Simulation summary

* monoclinic Ba2CaAl2As4 (space group C2/m, #12), Ba vacancy (V_Ba): r²SCAN+rVV10 with HSE06 band edges (0/1−) thermodynamic transition level above the valence band edge 0.04 eV, (0/1−) thermodynamic transition level below the conduction band edge 0.80 eV, (1−/2−) thermodynamic transition level above the valence band edge 0.14 eV, (1−/2−) thermodynamic transition level below the conduction band edge 0.70 eV
* rhombohedral PtS2 (space group R-3m, #166), H in an interstitial position (H_i): r²SCAN+rVV10 with HSE06 band edges (1+/0) thermodynamic transition level above the valence band edge 1.39 eV, (1+/0) thermodynamic transition level below the conduction band edge 0.69 eV, (0/1−) thermodynamic transition level above the valence band edge 1.61 eV, (0/1−) thermodynamic transition level below the conduction band edge 0.46 eV
* cubic Sc2O3, oxygen divacancy (V_O–V_O): DFT (r2SCAN) (4+/3+) thermodynamic transition level above the valence band edge 2.23 eV, (3+/2+) thermodynamic transition level above the valence band edge 2.46 eV, (2+/1+) thermodynamic transition level above the valence band edge 2.95 eV, (1+/0) thermodynamic transition level above the valence band edge 3.65 eV, (0/1−) thermodynamic transition level above the valence band edge 4.35 eV
* tetragonal ordered Mg0.5Zn0.5Te (space group P-4m2, #115), Mg vacancy (V_Mg): r²SCAN+rVV10 with HSE06 band edges (remark: further charges may be stable) (1−/2−) thermodynamic transition level above the valence band edge 1.12 eV, (1−/2−) thermodynamic transition level below the conduction band edge 1.42 eV
* luzonite Ga3AlAs4 (space group P-43m), interstitial As: r²SCAN with HSE06 band edges (1+/0) thermodynamic transition level above the valence band edge 0.90 eV, (1+/0) thermodynamic transition level below the conduction band edge 0.76 eV, (0/1−) thermodynamic transition level above the valence band edge 0.92 eV, (0/1−) thermodynamic transition level below the conduction band edge 0.74 eV
* GaAlSb2 (space group I-42d), Sb on Ga's site: r²SCAN+rVV10 with HSE06 band edges (2+/1+) thermodynamic transition level above the valence band edge 0.32 eV, (2+/1+) thermodynamic transition level below the conduction band edge 1.10 eV, (1+/0) thermodynamic transition level above the valence band edge 0.72 eV, (1+/0) thermodynamic transition level below the conduction band edge 0.69 eV, (0/1−) thermodynamic transition level above the valence band edge 1.32 eV, (0/1−) thermodynamic transition level below the conduction band edge 0.10 eV
* monoclinic Ag2HgGeS4 (space group Pc, #7), Ag vacancy (V_Ag), at (0.23, 0.32, 0.75), Wyckoff 2a: DD-RSH-CAM (1+/1−) thermodynamic transition level above the valence band edge 0.39 eV, (1+/1−) thermodynamic transition level below the conduction band edge 1.55 eV
* tetragonal CaGa2Se4 (space group I422, #97), Ni at the Ga position (Ni_Ga): r²SCAN+rVV10 with HSE06 band edges (1+/0) thermodynamic transition level above the valence band edge 0.16 eV, (1+/0) thermodynamic transition level below the conduction band edge 2.47 eV, (0/1−) thermodynamic transition level above the valence band edge 0.94 eV, (0/1−) thermodynamic transition level below the conduction band edge 1.68 eV, (1−/2−) thermodynamic transition level above the valence band edge 2.32 eV, (1−/2−) thermodynamic transition level below the conduction band edge 0.31 eV
* tetragonal Ba2ZnN2 (space group I4/mmm, #139), O at the N position (O_N): r²SCAN with HSE06 band edges (remark: further charges may be stable) (1+/0) thermodynamic transition level above the valence band edge 1.26 eV, (1+/0) thermodynamic transition level below the conduction band edge 0.01 eV
* rhombohedral InS (space group R3m, #160), H in an interstitial position (H_i): hybrid DFT (HSE06) (1+/1−) thermodynamic transition level above the valence band edge 1.27 eV, (1+/1−) thermodynamic transition level below the conduction band edge 0.39 eV
* rhombohedral Y3InO6 (space group R-3, #148), interstitial Y (Y_i): hybrid DFT (HSE06) (remark: further charges may be stable) (3+/1+) thermodynamic transition level above the valence band edge 2.99 eV, (3+/1+) thermodynamic transition level below the conduction band edge 2.21 eV
* tetragonal SrWO4 (space group P4/nbm, #125), N at the O position (N_O): hybrid DFT (HSE06) (remark: further charges may be stable) (3+/2+) thermodynamic transition level above the valence band edge 1.02 eV, (3+/2+) thermodynamic transition level below the conduction band edge 4.32 eV, (2+/1+) thermodynamic transition level above the valence band edge 1.35 eV, (2+/1+) thermodynamic transition level below the conduction band edge 3.99 eV, (1+/0) thermodynamic transition level above the valence band edge 2.41 eV, (1+/0) thermodynamic transition level below the conduction band edge 2.93 eV